{"formula": "Te in a 3 µm thick Si layer doped to 1.5 × 10¹⁴ cm⁻³", "xc": "PBE plus HSE06's difference at one k-point, with HSE06 band edges", "EC − ET of the last level [eV]": 0.210}